First-principles data

At the r²SCAN with HSE06 band edges level, P on Al's site in Ga7AlP8 in F-43m (in the growth that favours it most) shows a formation energy with Fermi level in mid gap of 1.81 eV.
At the DFT (r2SCAN) level, X2-Er2SiO5 shows a rms displacement along one axis at 0 K (Er) of 0.030 Å, a rms displacement along one axis at 0 K (Si) of 0.039 Å and a rms displacement along one axis at 0 K (O) of 0.056 Å.
According to DFT (r2SCAN), δ-WN in P-6m2 has a theoretical band gap of 0.0 eV.
At the DFT (r2SCAN) level, the (10-10) surface of CuGd3SiS7 in P63 (terminated by S over S and Gd) shows an outer atoms move out from slab middle (S) of -0.02 Å.
At the DFT (r2SCAN) level, RuWTa2 in Fm-3m shows a bulk modulus of 268 GPa.
At the r²SCAN+rVV10 shifted to the HSE06 gap level, BaLi2Cl4 in I-42d shows a refractive index at 589 nm (across c) of 1.69 and a refractive index at 589 nm (along c) of 1.68.
According to r²SCAN+U, SnZrMn2O6 in R3 has a Curie temperature of 42 K, a mean field temperature of 63 K, a Curie Weiss temperature of -93 K and a magnon bandwidth of 7.4 meV.
According to r²SCAN+rVV10, La4RhIrTe2 in P2/m has a bulk modulus of 68 GPa.
According to r²SCAN and r²SCAN+rVV10, AgTbBaS3 in C2/m has a highest polar longitudinal frequency of 303 cm-1.
At the DFT (r2SCAN) level, La2Mg4NiIr in Amm2 (remark: metallic, and in good metals electrons carry most of the heat) shows a bulk over shear modulus of 2.42, a longitudinal sound speed of 3.99 km/s, a transverse sound speed of 2.06 km/s, a mean sound speed of 2.30 km/s, a Debye temperature of 243 K and a minimum lattice thermal conductivity of 0.56 W/(m K).
According to r²SCAN+rVV10, Pm-3m TiRu(110) on P63/mmc MoTe2(0001) (remark: this method failed a lab check: work of separation) has a work of separation of 1.62 J/m².
According to rVV10, a two-dimensional (2D) nanosheet of AlPSiS in P3m1 (2 layers) has a cleavage energy of 0.4 J/m².
According to DFT (r2SCAN), Al3W2Ge in P1 has a states at Fermi level with spin-orbit coupling of 0.25 per eV per atom.
According to r²SCAN+rVV10, ThTe2 in P-3m1 has a magnetic moment of 0.0 μB per atom.
According to DFT (r2SCAN), Sn2PtPdNi2 in P4mm has a formation energy of -0.3 eV per atom.
At the DFT (PBEsol) level, TiTlAuAg2Se4 in P-42m shows a lowest optical phonon at the zone centre (negative if imaginary) of 28.28 cm⁻¹, a mean electronic relative permittivity of 8.182 and a long-wavelength refractive index (mean over directions) of 2.860.
According to r²SCAN+rVV10, W5Na4S20 in P1 has a volume of 22 Å³ per atom.
At the r²SCAN+rVV10 with HSE06 band edges level, sulfur replacing phosphorus in AuK5P2 in P63/mmc (in the growth that favours it most) shows a formation energy with Fermi level at valence band top (charge +1) of 0.27 eV and a formation energy with Fermi level at valence band top (charge 0) of 1.46 eV.
According to DFT (r2SCAN), KPrSe2O8 in P21/c has an electron mass (at 10° from c) of 0.61 m_e, an electron mass (along b) of 0.63 m_e and an electron mass (at 10° from the normal to the bc plane) of 0.79 m_e.
At the r²SCAN with HSE06 band edges level, a vacant scandium site in orthorhombic ScLaO3 shows a zero phonon line (electron capture at charge +1) of 4.43 eV, a relaxation energy (electron capture at charge +1) of 3.26 eV, an emission peak if radiative (electron capture at charge +1) of 1.17 eV and an emission width at 300 K (electron capture at charge +1) of 1.06 eV.
At the DFT (r2SCAN) level, ZnHf2N in P63/mmc shows a unscreened plasma energy of free electrons of 3.95 eV, a least unscreened plasma energy over polarisations of 2.87 eV, a lowest plasmon of 15.54 eV, a sunlight absorbed by an opaque piece of 45 %, a daylight through a 10 nm film of 26 % and a width of hyperbolic range of 0.00 eV.
At the DFT (r2SCAN) level, AuAsO3 in C2/m (at 300 K) shows a frequency below which heat is carried (50%) of 66 cm-1 and a frequency below which heat is carried (90%) of 216 cm-1.
At the DFT (r2SCAN) level, BaPd8P2 in C2/m shows an electrons per atom (filled shells, Ba 5p) of 5.9, a band centre from the Fermi level (filled shells, Ba 5p) of -13.13 eV, an electrons per atom (filled shells, Pd 4d) of 9.3, a band centre from the Fermi level (filled shells, Pd 4d) of -2.94 eV, an electrons per atom (filled shells, P 3p) of 3.5 and a band centre from the Fermi level (filled shells, P 3p) of -4.97 eV.
At the DFT (PBEsol) level, Cd4Mg2S3Se3 in P3m1 shows an elastic Debye temperature of 213.8 K.